DFT results

r2SCAN run on V3Ag (space group Cmmm) finished: reflectance (450 nm) = 53 %, reflectance (550 nm) = 56 %, reflectance (633 nm) = 59 %, reflectance (650 nm) = 60 %
r2SCAN run on TlCoUS3 (space group Cmcm, No. 63) finished: volume = 24.0 Å³/atom
r2SCAN run on Sr2Pt2Zn (space group C2/c, No. 15) finished: states at the Fermi level per eV per atom of its element (Sr 4d) = 0.32, states at the Fermi level per eV per atom of its element (Pt 5d) = 0.14, states at the Fermi level per eV per atom of its element (Zn 3d) = 0.008
r2SCAN run on Ta2NbMo (space group F-43m) finished: interband ε2 (3 eV) = 22, interband ε2 (5 eV) = 19
r2SCAN run on Y3Ni2AuIn3 (space group P-62m, No. 189) finished: unscreened plasma energy of free electrons = 3.66 eV, least unscreened plasma energy over polarisations = 2.68 eV, lowest plasmon = 12.54 eV, sunlight absorbed by an opaque piece = 44 %, daylight through a 10 nm film = 21 %, width of hyperbolic range = 0.00 eV
HSE06 run on Ba4MgAl (space group P4/mmm, No. 123) finished: density of states within about 0.2 eV of the Fermi level = 0.673 states/eV per atom, shear modulus (Hill average) = 10.41 GPa, Young's modulus (Hill average) = 24.79 GPa, elastic constant C11 = 29.90 GPa, elastic constant C12 = 6.65 GPa, elastic constant C13 = 7.57 GPa
r2SCAN run on KCe2N3 (space group P63/mmc, No. 194) finished: mean Bader charge (K) = 0.77 e, mean Bader charge (Ce) = 1.99 e, mean Bader charge (N) = -1.58 e
SevenNet-l3i5 (machine-learned potential) run on GaAlNP (space group P3m1, No. 156) finished: energy of formation = -0.52 eV/atom
r2SCAN run on K3IrF7 (space group Cm, No. 8) finished: effective density of valence states at 300 K = 1.1e+21 per cm³, distance to the next valence band of its spin = 0.01 eV, distance to the valence top of the other spin = 0.27 eV
r2SCAN run on D022 VNi3 (space group I4/mmm, No. 139), neutral nickel monovacancy, Wyckoff position 2b (0, 0, 0.5), in the Ni-rich limit finished: defect formation energy = 1.66 eV
r2SCAN run on S6O17 (space group P1, No. 1) finished: density = 2.33 g/cm³, energy above competing phases = 27 meV/atom, cohesive energy = 3.95 eV/atom
r2SCAN run on Y4Au2Zn (space group R-3m) finished: interband ε2 (3 eV) = 8.1, interband ε2 (5 eV) = 5.7
HSE06 run on CaRhSn2(001) slab (space group Cmcm, No. 63), film 3.7 angstroms in thickness finished: density of states within about 0.2 eV of the Fermi level = 0.904 states/eV per atom
r2SCAN run on LaIrSn2 (space group Immm, No. 71) finished: nearest neighbours (Ir–Sn) = 2.65 Å, nearest neighbours (La–Sn) = 3.22 Å, nearest neighbours (La–Ir) = 3.45 Å
r²SCAN with HSE06 band edges run on zinc pyroarsenate (space group C2/c, No. 15), antisite arsenic on the zinc sublattice, 8f site at (0.02, 0.19, 0.04), most favorable growth conditions for the defect (remark: further charges may be stable) finished: formation energy with Fermi level in mid gap = 0.79 eV
HSE06 run on K2PdHg2Cl8 (space group C2/m, No. 12) finished: volume = 29.3 Å³/atom
r²SCAN+rVV10 with HSE06 band edges run on W2MoSe6 (space group P-6m2, No. 187), hydrogen interstitial finished: emission width at 300 K (hole capture at charge 0) = 0.23 eV
r²SCAN+rVV10 run on Cs2ReCl5F (space group I4mm) finished: energy above hull = 19 meV/atom, cohesive energy = 3.77 eV/atom, density = 4.21 g/cm³, formation energy with spin-orbit coupling = -1.878 eV/atom
RPBE run on Sc2Hf3N4 (space group C2/m), (010) surface finished: adsorption energy of C by RPBE = -0.36 eV, adsorption energy of O by RPBE = -2.67 eV, adsorption energy of C less that of O by RPBE = 2.30 eV
r2SCAN run on ZrTaOs (space group Imma) finished: calculated band gap with spin-orbit coupling = 0.00 eV
LDA run on Cu3In2 (space group Cmce, No. 64) (remark: doubtful: it includes the strain energy of another functional's geometry) finished: energy relative to the P-3m1 structure = 8.75 meV/atom
HSE06 run on AgCuGa2Se4 (space group I-4, No. 82) finished: calculated band gap = 1.31 eV
r2SCAN run on La2RuGa (space group P21/m) finished: states at the Fermi level = 0.78 per eV per atom
r2SCAN run on La2HfPt4Si3 (space group P-4m2, No. 115) finished: permittivity at 633 nm (ε1) = 2.8, permittivity at 633 nm (ε2) = 15
r2SCAN run on La3IrIn3Ge2 (space group P-62m, No. 189) finished: unscreened plasma energy of free electrons = 2.37 eV, least unscreened plasma energy over polarisations = 2.03 eV, lowest plasmon = 13.18 eV, sunlight absorbed by an opaque piece = 49 %, daylight through a 10 nm film = 21 %, width of hyperbolic range = 0.00 eV
HSE06 run on SnAs2 (space group Pnma, No. 62) finished: calculated least direct gap = 0.58 eV
r2SCAN run on NbMnGa (space group Imma, No. 74) finished: nearest neighbours (Mn–Mn) = 2.47 Å, nearest neighbours (Mn–Ga) = 2.52 Å, nearest neighbours (Nb–Ga) = 2.93 Å
r2SCAN run on ordered Cd0.25Zn0.75S (space group P-43m, No. 215) finished: volume = 20.9 Å³/atom
r2SCAN run on Eu2Pt4AlSi3 (space group P-4m2, No. 115) finished: field gradient Vzz (Eu) = 6.63 ×10²¹ V/m², field gradient's asymmetry (Eu) = 0.23, quadrupole coupling size (Eu) = 145 MHz, highest NQR line (Eu) = 42.9 MHz, field gradient Vzz (Al) = -1.14 ×10²¹ V/m², field gradient's asymmetry (Al) = 0.04
r²SCAN+rVV10 with HSE06 band edges run on Pna21 ZnGeN2 (010) on top of Pnma Sr2Si (001) finished: valence offset (film less substrate) = -1.95 eV, conduction offset (film less substrate) = 0.522 eV
r2SCAN run on CaTiPt2Al (space group I-4m2, No. 119) finished: wavelength (dip in reflectance) = 720 nm, reflectance (dip in reflectance) = 44 %
SG4 run on LiNi2P2 (space group I4/mmm, No. 139), biaxially strained by +4.5% in the (001) plane, cell otherwise fixed finished: lowest optical phonon at the zone centre (negative if imaginary) = 134.9 cm⁻¹